Computed values

Calculations on ScHfAuZn (P4mm) with HSE06 hybrid DFT (remark: doubtful) yield an electronic density of states near the Fermi level (within about 0.2 eV) of 0.574 states/eV per atom and a mean carrier speed at the Fermi energy of 3.691 10⁵ m/s.
With r2SCAN meta-GGA, we obtain for Cu<sub>3</sub>S<sub>2</sub>Se (R3m) an electronic density of states near the Fermi level (within about 0.2 eV) of 0.781 states/eV per atom.
With r2SCAN meta-GGA, we obtain for Ba2ZrTaO6 (Fm-3m) an electronic density of states near the Fermi level (within about 0.2 eV) of 0.198 states/eV per atom, a polycrystalline shear modulus in the Voigt-Reuss-Hill approximation of 94.14 GPa, a VRH Young's modulus of 240.1 GPa, an elastic modulus C<sub>11</sub> of 341.8 GPa, an elastic modulus C<sub>12</sub> of 95.85 GPa and an elastic modulus C<sub>44</sub> of 78.65 GPa.
Calculations on CoNiAl<sub>2</sub> (P4/mmm) (in the unit cell of CoNiZn<sub>2</sub>) with DFT (PBEsol) yield an electronic density of states near the Fermi level (within about 0.2 eV) of 0.569 states/eV per atom, a mean carrier speed at the Fermi energy of 4.178 10⁵ m/s, a degree of spin polarisation around E<sub>F</sub> of -6.71 % and a largest atomic spin magnetic moment of 0.488 μ_B.